With r2SCAN, we obtain for NaI₃O₈ (P4̄) a bulk elastic modulus of 19 GPa.
With r2SCAN, we obtain for Mn6Zn2CN (P4/mmm) an ε″ (interband, 3 eV) of 12 and an ε″ (interband, 5 eV) of 7.9.
With r2SCAN, we obtain for Sr₂Pd₃Si₅ (Ibam) an ε_1 at 633 nm of -4.8 and a dielectric loss factor ε″ at 633 nm wavelength of 13.
Calculations on Sr₃Co₄Si₄ (I4̄3m) with r2SCAN (remark: The state that began with all its spins parallel has lost its moments, and lies 9.1 meV per spin above this order in r2SCAN, which is far less than parallel spins do in the model. So its spins don't follow the model, and none of these values can be relied on) yield a mean-field estimate of the ordering temperature of 333 K, a Curie–Weiss θ of -181 K and an energy width of the spin-wave spectrum of 234 meV.
Calculations on KBaMnO₄ (Pnma) (300 K) with r²SCAN+U yield a frequency below which phonons contribute 50% of κ_L in 100 nm grains of 51 cm⁻¹ and a frequency below which phonons contribute 90% of κ_L in 100 nm grains of 342 cm⁻¹.
Calculations on ZnBe₂S₃ (Fdd2) with r2SCAN yield a peak center of the strongest Raman line of 323 cm⁻¹, an area percentage of the strongest Raman peak of 19, an absolute Raman scattering efficiency of the strongest line of 43 ×10⁻⁹ per cm per sr, a Raman efficiency summed over all modes of 230 ×10⁻⁹ per cm per sr and a ⟨ε_∞⟩ of 5.14.
With SevenNet-0+D3(BJ) (machine-learned potential), we obtain for LiAu₂BiCl₆ (R3̄) a minimum optical phonon frequency ω_min at the Γ point (imaginary modes negative) of -37.81 cm⁻¹.
With r2SCAN, we obtain for Mn3Ni4Sn (R-3m) a bulk elastic modulus of 150 GPa.
Calculations on the (010) surface of BiCoO(AsO4) (P-1) (ending in half a plane of O over Co, from the bulk band edges) with r²SCAN+U yield a surface electron affinity (EA) of 3.5 eV.
With r²SCAN+rVV10, we obtain for melt-quenched amorphous BN:H (45 at.% B, 45 at.% N and 10 at.% H, ρ = 3.070 g/cm³) (remark: a learned potential made the glass) a Young's modulus of 530 GPa, a mean coordination of 3.75, an average nearest-neighbor bond length of 1.540 Å, an energy of formation of -0.803 eV atom⁻¹ and a scalar pressure of 16 GPa.
Calculations on GaAl₃P₃Sb (Pmm2) with r²SCAN+D4 yield a formation enthalpy of -0.5 eV atom⁻¹.
With r²SCAN+D3(BJ), we obtain for Ga₆PAs₄Sb (Pmm2) a theoretical E_gap of 0.7 eV.